Calculated properties

Within DFT (r2SCAN), Ba2Cu2Al3 (C2/m) is found to have an imaginary part of the dielectric constant due to interband transitions at 3 eV of 12 and an imaginary part of the dielectric constant due to interband transitions at 5 eV of 5.3.

cubic Li₃TlMg₄F₁₂ (No. 204) was studied in r²SCAN + SOC, where its r²SCAN bandgap including SOC equals 5.69 eV.

tetragonal MnPd₅P (No. 123) (on the lattice of MnNi5P) was studied in DFT (PBEsol), where its lowest Γ-point phonon frequency excluding acoustic modes (imaginary reported as negative) equals 146.4 1/cm.

tetragonal Ba₄As₂O (No. 107) was studied in DFT (r2SCAN), where its powder SHG coefficient equals 19.1 pm/V, its maximum second-order NLO coefficient d for co-polarized fundamental and SH waves equals 31.0 pm/V and its Miller's ratio equals 0.065 pm/V.

Within DFT (r2SCAN), Cu5AuGa2 (I4/mmm) is found to have a real dielectric function ε_1(633 nm) of -12 and an imaginary relative permittivity (2nk) at 633 nm of 14.

Within r²SCAN+rVV10, triclinic C₉H₁₇NO₂ (No. 2) is found to have an electron effective mass of 12.00 mₑ.

monoclinic GeP (No. 12) was studied in OFR2, where its formation energy equals -0.03 eV/atom. As measured, it has a formation enthalpy of -0.109 eV/atom (298.15 K).

Within DFT (PBEsol), ScInAuAl (Pmmm) is found to have a theoretical energy gap of 0.00 eV.